First-principles data

At the r2SCAN and HSE06 level, BaRuO₄F in P-1 shows a ν of the strongest IR band of 835 cm⁻¹, an intensity of the strongest IR band of 598 km/mol, a combined IR intensity of all vibrational modes of 2388 km/mol and a highest polar longitudinal optical phonon frequency of 950 cm⁻¹. According to r2SCAN, RbSr2Nb3O10 in P4/mmm has a ν of the strongest IR band of 180 cm⁻¹, an intensity of the strongest IR band of 7155 km/mol, a combined IR intensity of all vibrational modes of 23690 km/mol and a highest polar longitudinal optical phonon frequency of 939 cm⁻¹. At the r2SCAN+rVV10 and r2SCAN level, C₂H₈B₂F₆LiNO in Cmcm shows a ν of the strongest IR band of 913 cm⁻¹, an intensity of the strongest IR band of 904 km/mol, a combined IR intensity of all vibrational modes of 6333 km/mol and a highest polar longitudinal optical phonon frequency of 3725 cm⁻¹. According to r2SCAN, Sn₂(PO₄)Cl in Ama2 has a ν of the strongest IR band of 921 cm⁻¹, an intensity of the strongest IR band of 1211 km/mol, a combined IR intensity of all vibrational modes of 7175 km/mol and a highest polar longitudinal optical phonon frequency of 1117 cm⁻¹. According to r2SCAN, Na2B2Se7 in C2/c has a ν of the strongest IR band of 553 cm⁻¹, an intensity of the strongest IR band of 368 km/mol, a combined IR intensity of all vibrational modes of 1397 km/mol and a highest polar longitudinal optical phonon frequency of 679 cm⁻¹. At the r2SCAN+rVV10 and r2SCAN level, Na₂ZnSn₂S₆ in Fdd2 shows a ν of the strongest IR band of 370 cm⁻¹, an intensity of the strongest IR band of 354 km/mol, a combined IR intensity of all vibrational modes of 2745 km/mol and a highest polar longitudinal optical phonon frequency of 396 cm⁻¹. At the r2SCAN+U and HSE06 level, Mg2NiO3 in P-3m1 shows a ν of the strongest IR band of 403 cm⁻¹, an intensity of the strongest IR band of 2290 km/mol, a combined IR intensity of all vibrational modes of 3504 km/mol and a highest polar longitudinal optical phonon frequency of 701 cm⁻¹. According to r2SCAN, CuMo₂SbO₈ in C2/c has a ν of the strongest IR band of 514 cm⁻¹, an intensity of the strongest IR band of 3551 km/mol, a combined IR intensity of all vibrational modes of 16268 km/mol and a highest polar longitudinal optical phonon frequency of 880 cm⁻¹.